When P3121 Te(10-10) on Pm-3m ScF3(100) is calculated with r2SCAN+rVV10, the interface separation energy is 0.313 J/m2, the closest atomic contact across the interface is 2.96 Å and the dipole-induced potential shift at the interface is -1.01 eV.